Simulation summary

Crystal & Symmetry & Case & Method & Result \\
\hline
monoclinic KSbB₂O₆ & Cc & gap: HSE06, wavelength: 589, thickness: 500 & r²SCAN & calculated Kane parameter E_p for the transition across the lowest direct bandgap 0.00 eV \\
orthorhombic CaMoO₃ & Pnma & - & r²SCAN+U & calculated Kane parameter E_p for the transition across the lowest direct bandgap 0.00 eV; calculated absorption onset relative to the band gap 0.22 eV; birefringence Δn at 589 nm 0.364; refractive index at a wavelength of 589 nm 1.51 \\
rhombohedral Rb₄MgCl₆ & R3̄c & gap: HSE06, wavelength: 589, thickness: 500 & r²SCAN+rVV10 & calculated Kane parameter E_p for the transition across the lowest direct bandgap 3.87 eV \\
monoclinic Y₂O₃ & - & gap: HSE06, wavelength: 420, thickness: 500 & r²SCAN & calculated Kane parameter E_p for the transition across the lowest direct bandgap 0.03 eV \\
hexagonal Mg₃ReH₇ & P6₃/mmc & - & r²SCAN & calculated Kane parameter E_p for the transition across the lowest direct bandgap 0.00 eV \\